Calculated properties

Within r2SCAN, Ba3SnSb2O9 (P-3m1) (remark: has imaginary modes; may be too low, without LO-TO splitting) is found to have a highest phonon frequency of 564 cm-1.
Within r2SCAN, NaNdS2 (R-3m) is found to have a highest phonon frequency of 305 cm-1, a highest longitudinal phonon frequency at gamma of 305 cm-1, a mean phonon frequency of 170 cm-1, a Debye temperature of the mean phonon frequency of 325 K, a widest phonon gap of 0 cm-1 and a zero point energy of 31.5 meV/atom.